Simulation summary

| crystal | symmetry | theory | result |
|---|---|---|---|
| Zn₂ScHf | Fm3̄m | r²SCAN | cell volume 288.0 Å³; number of formula units Z 4 |
| YOBr₂ | C2/m | r2SCAN+rVV10 | unit cell volume 373.6 Å³; number of formula units Z 4 |
| Pt₂Sr | Fd3̄m | r²SCAN | cell volume V 479.7 Å³; number of formula units Z 8; volume per atom 19.99 Å³ |
| rutile-type PdF₂ | P4₂/mnm | GGA-PBEsol | volume of the conventional unit cell 80.18 Å³; number of atoms in the cell 6 |